Calculations on LaYGeCl$_{2}$ in No. 156 with r2SCAN+rVV10 yield an energy above hull of 49 meV/atom, a cohesive energy of 5.02 eV/atom and a density of 4.40 g/cm³.
Calculations on a VNbCSn(11-20) slab in No. 187 (6.3 Å thick film) with HSE12 (remark: doubtful: it includes the strain energy of another functional's geometry) yield a surface energy of 2.08 J/m².
Calculations on Ta5Mo4Mn in P4/mmm with r²SCAN yield an electron phonon coupling lambda of 0.22, a three lowest branches share of lambda of 14 %, a superconducting temperature of 0.00 K, a superconducting temperature anisotropic of 0.00 K, a Sommerfeld coefficient with phonon enhancement of 14 mJ/(K² mol of formula units) and a states of both spins at Fermi level of 0.47 per eV per atom.
Calculations on bulk Janus 3R-MoSSe (under biaxial strain of -0.75% in the (0001) plane) with PET-OMat-S+D3(BJ) (machine-learned potential) yield a volume of 18.3 Å³ per atom.
Calculations on C$_{16}$H$_{24}$Cl$_{4}$CuN$_{2}$ in No. 5 with r2SCAN+rVV10 shifted to the HSE06 gap yield an onset of direct absorption at 1 per μm of 3.36 eV, a calculated onset above band gap of 0.40 eV, an onset of direct absorption at 10 per μm of 3.98 eV, a direct absorption at 589 nm of 0.00 per μm and an efficiency of an ideal solar cell 0.5 μm thick by direct absorption of 1.3 %.
Calculations on V3PdN in Pm-3m with HSE yield a lowest optical phonon at the zone centre (negative if imaginary) of 160.4 cm⁻¹.
With r²SCAN, we obtain for SrPdZn$_{2}$Ga in No. 44 a states at the Fermi level per eV per atom of its element (Sr 4d) of 0.43, a states at the Fermi level per eV per atom of its element (Pd 4d) of 0.21, a states at the Fermi level per eV per atom of its element (Zn 3d) of 0.009, a states at the Fermi level per eV per atom of its element (Ga 4s) of 0.056 and a states at the Fermi level per eV per atom of its element (Ga 4p) of 0.60.
With r²SCAN, we obtain for YFe$_{2}$Co$_{2}$B in No. 35 a field gradient Vzz (B) of -0.26 ×10²¹ V/m², a field gradient's asymmetry (B) of 0.08, a quadrupole coupling size (B) of 0.257 MHz and a highest NQR line (B) of 0.129 MHz.
With r2SCAN+rVV10, we obtain for CsGd$_{2}$Ag$_{3}$Te$_{5}$ in No. 63 a rms displacement along one axis at 298 K (Cs) of 0.140 Å, a rms displacement along one axis at 298 K (Ag) of 0.148 Å, a rms displacement along one axis at 298 K (Gd) of 0.109 Å and a rms displacement along one axis at 298 K (Te) of 0.111 Å.
Calculations on MgTa2S4 in Imm2 (at 600 K) with r²SCAN yield a lattice thermal conductivity (a) of 9.5 W/(m K), a lattice thermal conductivity (b) of 2.8 W/(m K) and a lattice thermal conductivity (c) of 8.8 W/(m K).
With PET-OMat-S (machine-learned potential), we obtain for AuNi$_{2}$IO$_{6}$ in No. 146 a shear modulus (Hill average) of 31.40 GPa, a Young's modulus (Hill average) of 86.29 GPa, an elastic constant C11 of 193.1 GPa, an elastic constant C12 of 104.8 GPa, an elastic constant C13 of 73.07 GPa and an elastic constant C33 of 154.4 GPa.
Calculations on the Fm-3m NdS (100)/F-43m YPtSb (100) interface with r2SCAN+rVV10 (remark: this method failed a lab check: work of separation) yield a work of separation of 1.11 J/m².
Calculations on La$_{6}$MnSn$_{2}$S$_{14}$ in No. 143 with r2SCAN and PBEsol+U yield a strongest infrared line of 169 cm-1, a strongest infrared line's intensity of 1933 km/mol, a total infrared intensity of 11157 km/mol and a highest polar longitudinal frequency of 402 cm-1.
With r²SCAN, we obtain for Y$_{3}$Cu$_{2}$In$_{9}$ in No. 71 a field gradient Vzz (Cu) of -0.32 ×10²¹ V/m², a field gradient's asymmetry (Cu) of 0.80, a quadrupole coupling size (Cu) of 1.70 MHz and a highest NQR line (Cu) of 0.936 MHz.
Calculations on CaCo$_{2}$SiSb in No. 107 with WC yield a density of states within about 0.2 eV of the Fermi level of 0.631 states/eV per atom.
Calculations on Sr2NiRhCu6 in R-3 with r²SCAN yield a formation energy of 0.00 eV per atom.